Calculated properties

1. Na2HgMnCl6 (P21/c, monoclinic): r2SCAN+U cell volume V (Z = 2) 463.4 Å³
2. Ni2P (Fm-3m): DFT-LDA conventional cell volume (Z = 4) 135.6 Å³
3. Ru2NiAl3 (Cmmm): r2SCAN meta-GGA cell volume V (12 atoms) 153.4 Å³, volume per atom 12.78 Å³
4. L12 FeNi3 (Pm-3m, cubic): EAM (force field) unit cell volume (Z = 1) 41.47 Å³
5. diamond cubic Sn: DFT (PBEsol) unit cell volume 278.3 Å³, number of atoms in the cell 8
6. BaY2S3 (C2/m, monoclinic): r2SCAN meta-GGA unit cell volume (12 atoms) 290.1 Å³
7. Na2SeO4 (Fddd, orthorhombic): DFT-LDA unit cell volume 735.2 Å³, number of formula units Z 8, volume per atom 13.13 Å³
8. TiVO4 (Cmmm, orthorhombic): WC cell volume 120.7 Å³, number of atoms in the cell 12, volume per atom 10.06 Å³
9. Mn13CoIr2 (P4/mmm, tetragonal): r2SCAN meta-GGA (remark: doubtful: it relaxed to a cell whose proportions differ from the given one's by over 8%) unit-cell volume 238.8 Å³, number of formula units Z 1, volume per atom 14.92 Å³
10. CuHg2Te3 (Imm2, orthorhombic): r2SCAN meta-GGA cell volume V (12 atoms) 375.6 Å³
11. beta-CdTeO3: RPBE (remark: it relaxed far from the starting structure) volume of the unit cell (80 atoms) 1374 Å³
12. Cd2Hg2ZnS5 (Cm): MACE-MPA-0 (machine-learned potential) unit cell volume 504.9 Å³, number of formula units Z 2